Formula; Space group; Method; Result
Al3NP2; #44; PBEsol; "unit-cell volume 197.2 Å³; number of formula units Z 2"
hexagonal Si2V; -; PBEsol; "unit-cell volume 111.9 Å³; number of formula units Z 3"
Cu2MgN4W; #121; r²SCAN; unit-cell volume (Z = 2) 191.8 Å³
AuGaNi; #12; r²SCAN; "unit-cell volume 173.9 Å³; number of formula units Z 4; volume per atom 14.49 Å³"
NiCuAl6; P-6m2; PET-OMat-S (machine-learned potential); "unit-cell volume 121.6 Å³; number of atoms in the cell 8"
Ga2GeN4Zn; #36; r²SCAN; unit-cell volume (Z = 4) 364.5 Å³
AuBa2P2Pd; #187; r²SCAN+rVV10; unit-cell volume (6 atoms) 148.3 Å³
YRu; P63/mmc; PET-OMat-S (machine-learned potential); "unit-cell volume 92.75 Å³; number of atoms in the cell 4"